Simulation summary

formula; symmetry; theory; remark; result
K2 Na3 Te3; I4/m; r²SCAN+rVV10; -; magnetic moment 0.00 μB per formula unit
Fe1 Mg1 O4 V1; Cmcm; r²SCAN; -; net magnetisation per formula unit 0.00 Bohr magnetons
Au1 Br2; C2/m; r²SCAN+rVV10; -; total spin moment 0.00 μB/formula unit
B2 Pd3; R-3c; r²SCAN; -; magnetic moment per formula unit 0.00 μB
Ti3WO8; Immm; r²SCAN; another spin order may be lower; total spin moment 1.97 μB per formula unit
AgTa3V2O13; P1; r²SCAN+rVV10; -; net magnetic moment 0.00 μB/formula unit
PtIn2Te5; P63mc; r²SCAN+rVV10; -; total magnetic moment 0.00 μB/formula unit
Ga1 Na1 S2; Pna21; GGA-PBE; -; total magnetic moment 0.00 μB/formula unit
Rh3Zn5; Cmmm; r²SCAN; -; net magnetic moment 0.00 μB per formula unit
Ba1 Bi3 Li1 Mn1; P4/nmm; r²SCAN+rVV10; -; total magnetic moment per formula unit 0.00 μB
Br1 N1 Sr2; R-3m; HSE; -; total magnetic moment per formula unit 0.00 μB
Ca2Cu3O5; Cmmm; r²SCAN+rVV10; -; magnetic moment per formula unit 0.00 μB